Simulation summary

DFT (r2SCAN) gives tetragonal RhPt6Cu (P4/mmm, tetragonal) a theoretical band gap including spin-orbit coupling of 0.00 eV.
DFT (r2SCAN) gives tetragonal BaMg2AgAu (I4mm, tetragonal) a theoretical band gap including spin-orbit coupling of 0.00 eV.
hybrid DFT (HSE06) predicts that ScGeTe (P4/nmm) has a theoretical band gap including spin-orbit coupling of 0.00 eV.
hybrid DFT (HSE06) predicts that a disordered solid solution of In0.889Al0.111As (F-43m, cubic) has a theoretical band gap including spin-orbit coupling of 0.57 eV and a theoretical band-gap bowing of 0.33 eV.
hybrid DFT (HSE06) gives TiSnSe4 (C2/m) a theoretical band gap including spin-orbit coupling of 0.00 eV.
DFT (r2SCAN) predicts that Rb2Ni2US4 (C2/m) has a theoretical band gap including spin-orbit coupling of 0.00 eV.
DFT (r2SCAN) gives orthorhombic Hf3SnB (Cmcm, orthorhombic) a theoretical band gap including spin-orbit coupling of 0.00 eV.
DFT (r2SCAN) predicts that tetragonal Lu4PuN5 (I4/mmm, tetragonal) has a theoretical band gap including spin-orbit coupling of 0.00 eV.
DFT (r2SCAN) gives tetragonal HfAg (P4/nmm, tetragonal) a theoretical band gap including spin-orbit coupling of 0.00 eV.
hybrid DFT (HSE06) gives triclinic Al8Ta6O27F (P1, triclinic) a theoretical band gap including spin-orbit coupling of 1.38 eV.
hybrid DFT (HSE06) predicts that a disordered solid solution of MgSe0.244S0.756 (F-43m, cubic) has a theoretical band gap including spin-orbit coupling of 4.10 eV, a theoretical band-gap bowing of 0.98 eV and a bowing parameter with spin-orbit coupling of 1.09 eV.
DFT (r2SCAN) gives Yb3Sn5 (Cmcm) a theoretical band gap including spin-orbit coupling of 0.00 eV.
DFT (r2SCAN) predicts that trigonal ordered Ta0.5Nb1.5GaB (P3m1, trigonal) has a theoretical band gap including spin-orbit coupling of 0.00 eV.
DFT (r2SCAN) gives trigonal Mg3Zn8Sn (P3m1, trigonal) a theoretical band gap including spin-orbit coupling of 0.00 eV.
hybrid DFT (HSE06) predicts that rhombohedral SrAlI (R3m, rhombohedral) has a theoretical band gap including spin-orbit coupling of 0.00 eV.
hybrid DFT (HSE06) gives a disordered solid solution of AlP0.754As0.246 (F-43m, cubic) a theoretical band gap including spin-orbit coupling of 2.16 eV and a theoretical band-gap bowing of 0.22 eV.